* (110) La3BiSe6 surface (No. 36), top layer Se, then La, from the bulk band edges: HSE valence band maximum below the vacuum level 5.61 eV
* Ag2InGaO4 (P2/m), (11-1) surface: r²SCAN valence band maximum below the vacuum level 5.42 eV